First-principles data

- BaSrRuO4 (space group I4mm, no. 107): r2SCAN first-neighbor distance r(Ru–O) 1.97 angstrom, first-neighbor distance r(Ba–O) 2.56 angstrom, first-neighbor distance r(Sr–O) 2.58 angstrom
- perovskite gadolinium indate(100) surface, 8.8 Å film: HSE06 (remark: doubtful: it includes the strain energy of another functional's geometry) surface energy per unit area 1.23 J/m^2
- strontium disulfide (space group Immm, no. 71): r2SCAN+rVV10 main component V_zz of the EFG tensor at Sr 2.54 ×10²¹ V/m², Sr-site field-gradient asymmetry parameter 0.03, abs(C_Q) for Sr 18.7 MHz, highest-frequency Sr NQR line 3.12 MHz, main component V_zz of the EFG tensor at S 27.9 ×10²¹ V/m², S-site field-gradient asymmetry parameter 0.04
- AgTaS3 (space group Cmcm, no. 63), Ta_Ag defect: r2SCAN with HSE06 band edges (remark: further charges may be stable) unpaired-electron count n_unp at a net charge of +1 1
- SrRh3C (space group Pm-3m, no. 221): r2SCAN Fermi-level DOS projected onto Sr 4d orbitals (per eV per Sr atom) 0.11, Fermi-level DOS projected onto Rh 4d orbitals (per eV per Rh atom) 0.94, Fermi-level DOS projected onto C 2p orbitals (per eV per C atom) 0.042
- yttrium gallium garnet (Y3Ga5O12): r2SCAN VB1–VB2 splitting 0.00 eV
- cubic bismuth stannate, holes: r2SCAN + spin-orbit coupling (remark: The holes are so heavy that they may hop rather than move in bands, which the calculation assumes) thermoelectric power at 300 K and a carrier density of 1e+18 cm⁻³ 811 μV/K, thermoelectric power at 300 K and a carrier density of 1e+19 cm⁻³ 613 μV/K, thermoelectric power at 300 K and a carrier density of 1e+20 cm⁻³ 414 μV/K, thermoelectric power at 300 K and a carrier density of 1e+21 cm⁻³ 214 μV/K
- ordered In0.8Al0.2N (space group R3m, no. 160), -4.5% uniaxial strain along [1-100], other dimensions held: r2SCAN minimum optical phonon frequency ω_min at the Γ point (imaginary modes negative) 50.81 cm⁻¹
- CoPa2MoO8 (space group I-4, no. 82): HSE06 largest absolute integrated magnetization in any Co atomic sphere 2.61 μB, largest absolute integrated magnetization in any Mo atomic sphere 1.06 μB
- HTeO3 (space group Pna2_1, no. 33): r2SCAN+rVV10 c-axis hole effective mass 1.5 m_e, m_h* along b 3.0 m_e, effective hole mass parallel to a 3.0 m_e
- CaScPt2 (space group P4/mmm, no. 123): PBEsol + spin-orbit coupling plasma frequency 6.0 eV, Fermi velocity v_F (rms) 0.72 ×10⁶ m/s, density of states at the Fermi level for both spins 0.50 per eV per atom, dimensionless electron–phonon coupling (EPC) strength λ 0.26, transport e-ph coupling strength (λ_tr) 0.30, energy below which phonons contribute 50% of the transport coupling constant λ_tr 8.0 meV
- CoICl (space group Pna21): r2SCAN+U+rVV10 shifted to the HSE06 gap direct optical absorption onset E_onset at 1 μm⁻¹ 3.30 eV, computed absorption onset energy minus bandgap 0.12 eV, direct optical absorption onset E_onset at 10 μm⁻¹ 3.44 eV, α_direct at λ = 589 nm 0.00 per μm, ideal solar cell efficiency for a 0.5 μm thick absorber with direct absorption only 2.2 %
- Hg3BiI3 (space group Pm, no. 6): r2SCAN cell volume per atom 40.8 Å3/atom
- BaThSb2 (space group R-3m, no. 166): r2SCAN+rVV10 average volume of barium atoms by Bader partitioning 29.6 Å³, average volume of thorium atoms by Bader partitioning 25.9 Å³, average volume of antimony atoms by Bader partitioning 47.2 Å³
- CsTi3O(PO4)(P2O7)2 (space group Cm, no. 8): r2SCAN shifted to the HSE06 gap n_c(589 nm) 1.76, refractive index at 589 nm normal to the bc plane 1.79, RI at 589 nm (along b) 1.81
- V3S5 (space group P1, no. 1): r2SCAN cell volume per atom 17.0 Å3/atom